Computed values

## TaNbGaC [P-3m1]
r2SCAN results
remark: metallic, and in good metals electrons carry most of the heat
ratio of bulk to shear moduli (K/G): 1.70
longitudinal wave velocity: 5.87 km s⁻¹
transverse elastic wave velocity vt: 3.37 km s⁻¹
average acoustic velocity: 3.75 km s⁻¹
Debye temperature TD: 459 K
κL,min: 1.2 W m⁻¹ K⁻¹

## ordered K0.5Na0.5MgP [P4mm]
r2SCAN shifted to the HSE06 gap results
long-wavelength refractive index: 2.48
clamped-ion dielectric permittivity ε(∞): 6.13
index of refraction at 589 nm: 2.78
birefringence in the long-wavelength limit: 0.028
optical birefringence at 589 nm: 0.084
absorption threshold for vertical transitions at α = 1 μm⁻¹: 2.22 eV

## Ag5Zn4 [I4/mmm]
r2SCAN results
ρλ product along the least favorable axis: 9.91 ×10⁻¹⁶ Ω m²

## rhodium(III) sulfide (Rh2S3) [R-3c]
r2SCAN + SOC results
valence-band spin splitting: 0.00 meV
valence-band spin-splitting coefficient α: 0.00 eV Å
spin-orbit-induced spin splitting in the conduction band: 0.00 meV
conduction-band spin-splitting coefficient α: 0.00 eV Å

## Hf2ZrZn6 [P6/mmm]
r2SCAN results
G: 77.4 GPa
Young's modulus E: 191 GPa
Poisson ratio (ν): 0.23
mass density: 9.30 g/cc
B: 120 GPa
universal anisotropy: 0.27

## sodium tetrachlorogallate (NaGaCl4) [P2_12_12_1], positive charge carriers (holes)
r2SCAN + SOC results
remark: The holes are so heavy that they may hop rather than move in bands, which the calculation assumes
peak thermoelectric power factor per relaxation time at 300 K: 5.5 ×10¹⁰ W/(m K² s)
peak thermoelectric power factor per relaxation time at 600 K: 7.0 ×10¹⁰ W/(m K² s)

## film of hexagonal ZnO(10-10) on hexagonal GaN(10-10)
r2SCAN+rVV10 with HSE06 band edges results
valence band offset Ev(ZnO) − Ev(GaN): -0.740 eV
conduction band offset Ec(ZnO) − Ec(GaN): -1.42 eV
measured: the interface of GaN with ZnO: valence band offset = 0.8 eV (GaN's edge is the higher), conduction band offset = 0.7 eV (GaN's edge is the higher, film, sputtered ZnO, XPS)

## Cd4BeS5 [I-4], Li_{Cd}
r2SCAN with HSE06 band edges results
remark: further charges may be stable
transition level ε(+/-) measured from the VBM: 0.37 eV
transition level ε(+/-) measured down from the CBM: 2.22 eV

## Cr2NiIr9 [P4/mmm]
r2SCAN + SOC results
orbital contribution to the Cr magnetic moment with spins oriented along the c axis: 0.061 μB
orbital magnetic moment of chromium with spins along [110]: 0.061 μB

## Ba2ScMoO6 [P4_2/mnm]
r2SCAN+U results
slope of Eg versus pressure: -13.2 meV/GPa
calculated band gap volume deformation potential: 2.09 eV
relative change in magnetic moment per unit volumetric strain, (dM/M)/(dV/V): 0.30
B: 158 GPa

## C14H8Cd3N10S6 [P-1]
r2SCAN+rVV10 results
single-crystal elastic constant C45: -2.8 GPa
single-crystal elastic constant C46: 0.4 GPa
single-crystal elastic constant C56: -1.9 GPa

## AuZn [P-6m2], at the lattice parameters of AuAl
HSE06 results
minimum optical phonon frequency ω_min at the Γ point (imaginary modes negative): 143.5 cm⁻¹

## amorphous La0.8Si0.2O1.6–Si interface
dielectric-dependent PBE0 results
remark: a learned potential made the glass; this method failed its lab check
calculated electronic band gap of the insulating layer: 5.837 eV

## Au2InSb [Amm2]
r2SCAN results
N_5d(EF) of Au in states/(eV·Au atom): 0.095
N_5s(EF) of In in states/(eV·In atom): 0.14
N_5p(EF) of In in states/(eV·In atom): 0.30
N_5s(EF) of Sb in states/(eV·Sb atom): 0.057
N_5p(EF) of Sb in states/(eV·Sb atom): 0.54

## Sr2AlSiP [P2_1/m], electrons in the conduction band
r2SCAN + SOC results
remark: The undoped crystal's own electrons and holes change the coefficient by 10 μV/K or more up to 10¹⁹ per cm³ at 600 K and up to 10²⁰ at 900 K, and the second set's often at heavier doping and lower temperature too. Those values, of which some even have their sign reversed, hang on the gap, and on giving electrons and holes the same relaxation time. r2SCAN usually makes a gap too narrow. HSE06 gives these bands a gap of 0.73 eV
300 K Seebeck coefficient when doped to 1e+18 carriers per cubic centimeter: -550 uV/K
300 K Seebeck coefficient when doped to 1e+19 carriers per cubic centimeter: -353 uV/K
300 K Seebeck coefficient when doped to 1e+20 carriers per cubic centimeter: -168 uV/K
300 K Seebeck coefficient when doped to 1e+21 carriers per cubic centimeter: -43 uV/K

## B-type yttrium oxide, Zr_{Y}, Wyckoff site 4i, x = 0.47, y = 0, z = 0.19
r2SCAN with HSE06 band edges results
remark: further charges may be stable
transition level ε(+/0) measured from the VBM: 4.61 eV
transition level ε(+/0) measured down from the CBM: 0.99 eV